Calculated properties

With r²SCAN+rVV10, we obtain for K₄IBr₃ (Cmmm) an electron density-of-states effective mass of 0.37 m₀, an effective DOS N_c (T = 300 K) of 5.7e+18 cm⁻³, a CB1–CB2 separation of 0.99 eV, a hole effective mass m_h* of 2.3 m₀, a density of states effective mass of holes of 4.1 m₀ and a hole effective density of states (Nv) at 300 K of 2.1e+20 cm⁻³.

Calculations on RaAg2O4 (I41/a) with HSE06 yield a theoretical E_g of 2.41 eV.